{"formula": "monoclinic EuGa3B4O12", "sg": "C2", "xc": "r²SCAN", "mean atomic volume [Å^3/atom]": 10}
{"formula": "tetragonal intermetallic Zr4Ta2Pd16Ga7", "sg": "P4/mmm", "xc": "r²SCAN", "mean atomic volume [Å^3/atom]": 16}